Computed values

With r²SCAN, we obtain for Eu-151 Moessbauer spectrometry of monoclinic Eu(CH3ON)2(HCO2)3 in C2 a Eu Mössbauer shift δ (w.r.t. EuF3) of 0.8 mm/s.
With r²SCAN, we obtain for Eu-151 Moessbauer spectrometry of trigonal europium aluminum germanide EuAl2Ge2 in P-3m1 a Eu Mössbauer shift δ (w.r.t. EuF3) of -9.7 mm/s, a nuclear quadrupole coupling constant of europium of -0.18 mm/s, an electric field gradient (EFG) Vzz at europium nuclei of -0.143 ×10²¹ V/m² and a η of the EFG at Eu of 0.00.
Calculations on Eu-151 Moessbauer spectrometry of B2 europium(II) telluride with r2SCAN+rVV10 yield a Eu Mössbauer shift δ (w.r.t. EuF3) of -12.1 mm/s and a nuclear quadrupole coupling constant of europium of 0.00 mm/s.
Calculations on Eu-151 Moessbauer spectrometry of orthorhombic intermetallic EuPdIn in Pnma with r²SCAN yield a Eu Mössbauer shift δ (w.r.t. EuF3) of -6.8 mm/s, a nuclear quadrupole coupling constant of europium of 8.20 mm/s, an electric field gradient (EFG) Vzz at europium nuclei of 6.52 ×10²¹ V/m² and a η of the EFG at Eu of 0.18.